First-principles data

When wurtzite cadmium selenide is calculated with PBEsol, the conventional cell volume is 112.5 Å³ and the number of atoms in the cell is 4.